Computed values

r²SCAN gives Ag<sub>4</sub>CuPd (Pmmm, orthorhombic) a conventional cell volume of 95.44 Å³ and a number of atoms in the cell of 6.

HSEsol gives CdMgSeTe (R3m, rhombohedral) a conventional cell volume (hexagonal axes, 12 atoms) of 360.1 Å³ and a volume per atom of 30.01 Å³.

MACE-MPA-0 (machine-learned potential) gives BaSn<sub>2</sub>Te<sub>4</sub>Tl<sub>2</sub> (C2/m, monoclinic) a conventional cell volume of 687.1 Å³, a number of atoms in the cell of 18 and a volume per atom of 38.17 Å³.

r2SCAN+U gives FeMnNO<sub>5</sub>Zr<sub>2</sub> (P31m, trigonal) a conventional cell volume (Z = 3) of 357.0 Å³ and a volume per atom of 11.90 Å³.

r²SCAN predicts that Cu<sub>2</sub>La<sub>2</sub>Si (C2/m, monoclinic) has a conventional cell volume (Z = 4) of 463.4 Å³.

SevenNet-0 (machine-learned potential) gives LiNaO<sub>4</sub>Se (I-4, tetragonal) a conventional cell volume of 218.1 Å³ and a number of formula units Z of 2.

r²SCAN predicts that CoGeMn<sub>2</sub>Th (I4mm, tetragonal) has a conventional cell volume (Z = 2) of 179.6 Å³.

GFN1-xTB (tight binding) gives cubic dititanium carbide a conventional cell volume (48 atoms) of 609.9 Å³.

GGA-PBEsol gives Cd<sub>4</sub>HgSe<sub>2</sub>Te<sub>3</sub> (Imm2, orthorhombic) a conventional cell volume (20 atoms) of 636.0 Å³.

GGA-PBEsol predicts that Cl<sub>5</sub>GaNa<sub>4</sub> (C2/m, monoclinic) has a conventional cell volume (20 atoms) of 454.0 Å³ and a volume per atom of 22.70 Å³.

GGA-PBEsol gives AlAs<sub>3</sub>Ga<sub>3</sub>N (Pmm2, orthorhombic) a conventional cell volume (Z = 1) of 154.9 Å³.

HSEsol predicts that CGaMo<sub>2</sub> MAX phase has a conventional cell volume of 102.4 Å³, a number of formula units Z of 2 and a volume per atom of 12.81 Å³.